Computed values

We ran strained cells' stresses (r2SCAN+rVV10) on hexagonal BeNaSb (space group #194) (temperature: 900, bands: hse06, carriers: holes, doping: 19) and found that its P-wave modulus (AMSET input) is 76 GPa.